Computed values

We ran r2SCAN shifted to the HSE06 gap on Li6 O7 Pd2 (No. 2) and found that its theoretical excess of the optical onset over the energy gap is 0.18 eV, its direct absorption edge (α = 10 μm⁻¹) is 2.74 eV, its 589 nm absorption coefficient due to k-conserving transitions is 0.00 per μm and its photovoltaic efficiency limit of a 0.5 μm film from direct optical transitions is 9.3 %.

We ran r2SCAN+rVV10 shifted to the HSE06 gap on Cl3 O1 Os1 (No. 136) and found that its theoretical excess of the optical onset over the energy gap is 0.02 eV, its direct absorption edge (α = 10 μm⁻¹) is 1.50 eV and its photovoltaic efficiency limit of a 0.5 μm film from direct optical transitions is 32.7 %.

When Ca3 Ga2 N4 (No. 12) is calculated with r2SCAN shifted to the HSE06 gap, the theoretical excess of the optical onset over the energy gap is 0.23 eV, the direct absorption edge (α = 10 μm⁻¹) is 3.54 eV, the 589 nm absorption coefficient due to k-conserving transitions is 0.00 per μm and the photovoltaic efficiency limit of a 0.5 μm film from direct optical transitions is 14.9 %.

When Ge1 Sb1 Te3 (No. 148) is calculated with r2SCAN+rVV10 shifted to the HSE06 gap, the theoretical excess of the optical onset over the energy gap is 0.31 eV, the direct absorption edge (α = 10 μm⁻¹) is 1.36 eV, the 589 nm absorption coefficient due to k-conserving transitions is 54 per μm and the photovoltaic efficiency limit of a 0.5 μm film from direct optical transitions is 14.5 %.

When Rb2MnCr2Se6 (C2/m) is calculated with r2SCAN+rVV10 shifted to the HSE06 gap, the theoretical excess of the optical onset over the energy gap is 0.28 eV, the direct absorption edge (α = 10 μm⁻¹) is 1.43 eV, the 589 nm absorption coefficient due to k-conserving transitions is 14 per μm and the photovoltaic efficiency limit of a 0.5 μm film from direct optical transitions is 14.2 %.

We ran r2SCAN+rVV10 shifted to the HSE06 gap on Cl6 Cu1 Rh1 Tl1 (No. 5) and found that its theoretical excess of the optical onset over the energy gap is 0.03 eV, its direct absorption edge (α = 10 μm⁻¹) is 2.12 eV, its 589 nm absorption coefficient due to k-conserving transitions is 9.0 per μm and its photovoltaic efficiency limit of a 0.5 μm film from direct optical transitions is 22.4 %.

We ran r2SCAN+rVV10 shifted to the HSE06 gap on Li1 Te3 Tl1 U1 (No. 63) and found that its theoretical excess of the optical onset over the energy gap is 0.14 eV, its direct absorption edge (α = 10 μm⁻¹) is 1.94 eV, its 589 nm absorption coefficient due to k-conserving transitions is 6.3 per μm and its photovoltaic efficiency limit of a 0.5 μm film from direct optical transitions is 26.4 %.

When Ga1 Na1 Te2 (No. 140) is calculated with r2SCAN+rVV10 shifted to the HSE06 gap, the theoretical excess of the optical onset over the energy gap is 1.32 eV, the direct absorption edge (α = 10 μm⁻¹) is 2.46 eV, the 589 nm absorption coefficient due to k-conserving transitions is 0.26 per μm and the photovoltaic efficiency limit of a 0.5 μm film from direct optical transitions is 6.3 %.